monoclinic NaSr4GaAs2Te3 (P21/c)
functional: r2SCAN+rVV10
unit cell volume (Z = 4): 1382 Å³
volume per atom: 31.41 Å³

orthorhombic MoPN (Pmn21)
functional: r2SCAN meta-GGA
unit cell volume: 74.34 Å³
number of formula units Z: 2
volume per atom: 12.39 Å³

Co2Si2Ge (P-3m1)
functional: DFT (PBEsol)
unit cell volume (Z = 1): 61.31 Å³

BaSrHf2O6 (P4/mmm)
functional: DFT (PBE)
unit cell volume: 144.6 Å³
number of formula units Z: 1
volume per atom: 14.46 Å³

monoclinic KAsSe2 (Cc)
functional: rVV10
unit cell volume: 989.4 Å³
number of formula units Z: 8

monoclinic LaVI5O16 (P21/c)
functional: SCAN
unit cell volume (Z = 4): 1406 Å³

tetragonal Ba-Mg-Zn-Sn compound BaMgZnSn2 (P4/nmm)
functional: r2SCAN+rVV10
unit cell volume: 268.9 Å³
number of atoms in the cell: 10
volume per atom: 26.89 Å³

rhombohedral ordered Ti0.5Hf0.5C (R-3m)
functional: HSE06 hybrid DFT
unit cell volume (hexagonal axes, 12 atoms): 135.0 Å³

triclinic Ba8Zn3HgAs2P6 (P1)
functional: SevenNet-0 (machine-learned potential)
unit cell volume (20 atoms): 639.5 Å³
volume per atom: 31.97 Å³

triclinic hafnium niobium vanadium sulfide Hf2Nb3V3S12 (P1)
functional: HSE06 hybrid DFT
unit cell volume: 406.8 Å³
number of atoms in the cell: 20

orthorhombic aluminium titanate (Al2TiO5) (Pnnm)
functional: r2SCAN meta-GGA
unit cell volume: 375.4 Å³
number of formula units Z: 4
volume per atom: 11.73 Å³

orthorhombic magnesium cobalt nickel silicide MgCoNi12Si11 (Pmm2)
functional: r2SCAN meta-GGA
unit cell volume: 303.0 Å³
number of formula units Z: 1

BiAlO3 (R3m)
functional: MACE-MPA-0 (machine-learned potential)
unit cell volume (hexagonal axes): 176.1 Å³
number of atoms in the cell: 15

rhombohedral MgZnNBr (R3m)
functional: RPBE+D3
unit cell volume (hexagonal axes): 188.5 Å³
number of formula units Z: 3

tetragonal ZrTi2N2O (I4mm)
functional: MACE-MPA-0 (machine-learned potential)
unit cell volume: 129.7 Å³
number of formula units Z: 2
volume per atom: 10.81 Å³

monoclinic copper iron molybdenum oxide CuFeMo2O8 (C2/c)
functional: PBE+U
unit cell volume (Z = 4): 535.7 Å³

tetragonal ordered InAs0.8Sb0.2 (I-4m2)
functional: AM05
unit cell volume (20 atoms): 593.8 Å³
volume per atom: 29.69 Å³

monoclinic hafnium tin oxide HfSnO4 (P2/c)
functional: r2SCAN meta-GGA
unit cell volume: 145.1 Å³
number of atoms in the cell: 12

LaIrP (I41md)
functional: DFT (PBEsol)
unit cell volume: 240.8 Å³
number of formula units Z: 4
volume per atom: 20.07 Å³

tetragonal GeGa2Te4 (I-4m2)
functional: DFT (PBE)
unit cell volume: 391.6 Å³
number of formula units Z: 2

orthorhombic yttrium actinium sulfide YAcS3 (Pnma)
functional: r2SCAN+rVV10
unit cell volume (20 atoms): 524.2 Å³

monoclinic Cd2Zn8S8TeSe (Pm)
functional: Stillinger-Weber (force field)
unit cell volume: 439.5 Å³
number of formula units Z: 1
volume per atom: 21.98 Å³

La15Cu16PdO48 (Cm)
functional: r2SCAN+U
unit cell volume (160 atoms): 1862 Å³

monoclinic lithium barium niobium nitride Li3Ba2NbN4 (C2/c)
functional: r2SCAN meta-GGA
unit cell volume (40 atoms): 615.6 Å³